Calculated properties

crystal  symmetry  method  result
In2Mo2O7(SeO3)2·H2O  C2/c, no. 15  r2SCAN  5s-projected electron count per In site in the occupied bands 0.5; band center ε_5s − E_VBM of occupied In states -5.27 eV; 5p-projected electron count per In site in the occupied bands 0.7; band center ε_5p − E_VBM of occupied In states -3.74 eV; 4d-projected electron count per Mo site in the occupied bands 3.4; band center ε_4d − E_VBM of occupied Mo states -3.93 eV
Ca2InN2  C2/m, no. 12  r2SCAN  5s-projected electron count per In site in the occupied bands 1.0; centroid of the occupied In 5s PDOS (E_F = 0) -6.17 eV; 5p-projected electron count per In site in the occupied bands 1.5; centroid of the occupied In 5p PDOS (E_F = 0) -2.63 eV; 2p-projected electron count per N site in the occupied bands 4.5; centroid of the occupied N 2p PDOS (E_F = 0) -2.48 eV
C4Cl2F6N4PS4  C2/c, no. 15  r²SCAN+rVV10  2p-projected electron count per C site in the occupied bands 2.1; band center ε_2p − E_VBM of occupied C states -6.37 eV; 3p-projected electron count per P site in the occupied bands 0.8; band center ε_3p − E_VBM of occupied P states -8.46 eV; 2p-projected electron count per N site in the occupied bands 3.2; band center ε_2p − E_VBM of occupied N states -4.69 eV
C13H13N3O3  P2_1, no. 4  r²SCAN+rVV10  2p-projected electron count per N site in the occupied bands 3.6; band center ε_2p − E_VBM of occupied N states -5.35 eV
AgPaS4Sr  Imma, no. 74  r²SCAN+rVV10  4d-projected electron count per Ag site in the occupied bands 9.8; band center ε_4d − E_VBM of occupied Ag states -3.40 eV; 6d-projected electron count per Pa site in the occupied bands 2.7; 5f-projected electron count per Pa site in the occupied bands 1.7; band center ε_5f − E_VBM of occupied Pa states -1.91 eV; 3p-projected electron count per S site in the occupied bands 4.7
MnS4Sc2  C2/m, no. 12  r2SCAN  3d-projected electron count per Mn site in the occupied bands 5.3; band center ε_3d − E_VBM of occupied Mn states -2.69 eV; 3d-projected electron count per Sc site in the occupied bands 1.6; 3p-projected electron count per S site in the occupied bands 4.9; band center ε_3p − E_VBM of occupied S states -2.59 eV
NpO12Tl2U3  R-3m, no. 166  r²SCAN+U  6s-projected electron count per Tl site in the occupied bands 1.9; band center ε_6s − E_VBM of occupied Tl states -3.82 eV; 6p-projected electron count per Tl site in the occupied bands 0.4; band center ε_6p − E_VBM of occupied Tl states -3.02 eV; 6d-projected electron count per U site in the occupied bands 1.7; band center ε_6d − E_VBM of occupied U states -4.03 eV
Sc2Ir5B2P  P4/mbm  r2SCAN  3d-projected electron count per Sc site in the occupied bands 1.8; centroid of the occupied Sc 3d PDOS (E_F = 0) -3.53 eV; 5d-projected electron count per Ir site in the occupied bands 7.9; centroid of the occupied Ir 5d PDOS (E_F = 0) -3.94 eV; 2p-projected electron count per B site in the occupied bands 2.6; centroid of the occupied B 2p PDOS (E_F = 0) -5.51 eV
OsSbSe  P21/c  r2SCAN  5d-projected electron count per Os site in the occupied bands 7.1; band center ε_5d − E_VBM of occupied Os states -2.35 eV; 5s-projected electron count per Sb site in the occupied bands 1.7; band center ε_5s − E_VBM of occupied Sb states -9.28 eV; 5p-projected electron count per Sb site in the occupied bands 3.1; band center ε_5p − E_VBM of occupied Sb states -3.23 eV
CN2V8  C2/m, no. 12  r2SCAN  3d-projected electron count per V site in the occupied bands 3.8; centroid of the occupied V 3d PDOS (E_F = 0) -2.10 eV; 2p-projected electron count per C site in the occupied bands 3.4; centroid of the occupied C 2p PDOS (E_F = 0) -4.59 eV; 2p-projected electron count per N site in the occupied bands 4.1; centroid of the occupied N 2p PDOS (E_F = 0) -6.16 eV
IrPd2Te4  C2/m, no. 12  r2SCAN  4d-projected electron count per Pd site in the occupied bands 9.2; centroid of the occupied Pd 4d PDOS (E_F = 0) -3.40 eV; 5d-projected electron count per Ir site in the occupied bands 8.1; centroid of the occupied Ir 5d PDOS (E_F = 0) -3.11 eV; 5s-projected electron count per Te site in the occupied bands 1.8; centroid of the occupied Te 5s PDOS (E_F = 0) -12.05 eV
CuCrAsO6  P42nm  r²SCAN+U  4p-projected electron count per As site in the occupied bands 1.1; band center ε_4p − E_VBM of occupied As states -6.41 eV; 2p-projected electron count per O site in the occupied bands 4.9; band center ε_2p − E_VBM of occupied O states -3.58 eV
BiO6Re2  C2/c, no. 15  r2SCAN  6s-projected electron count per Bi site in the occupied bands 1.7; centroid of the occupied Bi 6s PDOS (E_F = 0) -10.15 eV; 6p-projected electron count per Bi site in the occupied bands 1.3; centroid of the occupied Bi 6p PDOS (E_F = 0) -5.58 eV; 5d-projected electron count per Re site in the occupied bands 4.5; centroid of the occupied Re 5d PDOS (E_F = 0) -5.07 eV
CaGa2Te4  I-4, no. 82  r²SCAN+rVV10  4s-projected electron count per Ga site in the occupied bands 1.1; band center ε_4s − E_VBM of occupied Ga states -6.61 eV; 4p-projected electron count per Ga site in the occupied bands 1.9; 5s-projected electron count per Te site in the occupied bands 1.7; band center ε_5s − E_VBM of occupied Te states -10.36 eV; 5p-projected electron count per Te site in the occupied bands 4.5
Ag5AuF4  Cm, no. 8  r2SCAN  4d-projected electron count per Ag site in the occupied bands 9.8; band center ε_4d − E_VBM of occupied Ag states -2.32 eV; 5d-projected electron count per Au site in the occupied bands 9.8; band center ε_5d − E_VBM of occupied Au states -2.23 eV; 2p-projected electron count per F site in the occupied bands 5.7; band center ε_2p − E_VBM of occupied F states -3.84 eV
Al3RuTi2  P6_3/mmc, no. 194  r2SCAN  3d-projected electron count per Ti site in the occupied bands 2.8; centroid of the occupied Ti 3d PDOS (E_F = 0) -1.44 eV; 4d-projected electron count per Ru site in the occupied bands 7.5; centroid of the occupied Ru 4d PDOS (E_F = 0) -2.61 eV; 3p-projected electron count per Al site in the occupied bands 2.4; centroid of the occupied Al 3p PDOS (E_F = 0) -3.48 eV
AlNi2Tb2  Immm, no. 71  r2SCAN  5d-projected electron count per Tb site in the occupied bands 2.2; centroid of the occupied Tb 5d PDOS (E_F = 0) -2.24 eV; 3d-projected electron count per Ni site in the occupied bands 8.9; centroid of the occupied Ni 3d PDOS (E_F = 0) -2.01 eV; 3p-projected electron count per Al site in the occupied bands 2.4; centroid of the occupied Al 3p PDOS (E_F = 0) -2.50 eV
Au2InY  P6_3/mmc, no. 194  r2SCAN  5p-projected electron count per In site in the occupied bands 2.5; centroid of the occupied In 5p PDOS (E_F = 0) -3.08 eV
Ag8Ga4Y  I4/mmm, no. 139  r2SCAN  4d-projected electron count per Y site in the occupied bands 2.1; centroid of the occupied Y 4d PDOS (E_F = 0) -2.29 eV; 4d-projected electron count per Ag site in the occupied bands 9.8; centroid of the occupied Ag 4d PDOS (E_F = 0) -5.27 eV; 4s-projected electron count per Ga site in the occupied bands 1.2; centroid of the occupied Ga 4s PDOS (E_F = 0) -7.18 eV
Na2PdC2  P-3m1  r2SCAN  4d-projected electron count per Pd site in the occupied bands 9.3; band center ε_4d − E_VBM of occupied Pd states -1.50 eV; 2p-projected electron count per C site in the occupied bands 3.3; band center ε_2p − E_VBM of occupied C states -3.46 eV
Pd3Sn2P  Cmc21  r2SCAN  4d-projected electron count per Pd site in the occupied bands 9.2; centroid of the occupied Pd 4d PDOS (E_F = 0) -3.81 eV; 5s-projected electron count per Sn site in the occupied bands 1.5; centroid of the occupied Sn 5s PDOS (E_F = 0) -7.35 eV; 5p-projected electron count per Sn site in the occupied bands 2.4; centroid of the occupied Sn 5p PDOS (E_F = 0) -3.53 eV
CeK3Se6U2  C2/m, no. 12  r²SCAN+rVV10  5f-projected electron count per U site in the occupied bands 3.1; band center ε_5f − E_VBM of occupied U states -0.37 eV; 4p-projected electron count per Se site in the occupied bands 4.7; band center ε_4p − E_VBM of occupied Se states -3.27 eV
Ag2CuZnF6  P21/c  r²SCAN+U  2p-projected electron count per F site in the occupied bands 5.7; band center ε_2p − E_VBM of occupied F states -3.82 eV
Nb2NiV3  P6_3/mmc, no. 194  r2SCAN  4d-projected electron count per Nb site in the occupied bands 4.3; centroid of the occupied Nb 4d PDOS (E_F = 0) -1.95 eV; 3d-projected electron count per V site in the occupied bands 4.0; centroid of the occupied V 3d PDOS (E_F = 0) -1.67 eV; 3d-projected electron count per Ni site in the occupied bands 8.7; centroid of the occupied Ni 3d PDOS (E_F = 0) -2.63 eV